With PBEsol+DMFT, we obtain for the (0 1 0) surface of PtNiGe2 (space group P2_1/m) (5.4 Å thick film) a γel of 6.160 mJ/(mol K²).

Calculations on Sr2Ti2O5 (space group P4/mmm) with r2SCAN+U yield a distance to the convex hull of 78 meV/atom, a D(EF) of 0.15 per eV per atom, a band value of the electronic specific heat coefficient of 3.24 mJ/(mol K²) and a calculated density of 4.94 g cm⁻³.

Calculations on Ba2Pt4Zn3Ge (space group P-4m2) with r²SCAN yield a distance to the convex hull of 94 meV/atom, an atomisation energy per atom of 4.23 eV atom⁻¹, a D(EF) of 0.55 per eV per atom, a band value of the electronic specific heat coefficient of 12.9 mJ/(mol K²), a calculated density of 10.59 g cm⁻³ and a formation energy E_f calculated with spin–orbit coupling (SOC) of -0.686 eV atom⁻¹.

With r2SCAN+U, we obtain for Sr3Fe2TcO9 (space group C2/m) a distance to the convex hull of 0.0 meV/atom, a D(EF) of 0.20 per eV per atom, a band value of the electronic specific heat coefficient of 7.2 mJ/(mol K²) and a calculated density of 5.62 g cm⁻³.